Calculated properties

r²SCAN + spin-orbit coupling predicts that holes in the valence band of moganite (silicon dioxide) (C2/c) (remark: The holes are so heavy that they may hop rather than move in bands, which the calculation assumes) has a Seebeck coefficient (1e+18 cm⁻³ doping, 900 K) of 883 uV/K, a Seebeck coefficient (1e+19 cm⁻³ doping, 900 K) of 685 uV/K, a Seebeck coefficient (1e+20 cm⁻³ doping, 900 K) of 486 uV/K and a Seebeck coefficient (1e+21 cm⁻³ doping, 900 K) of 288 uV/K.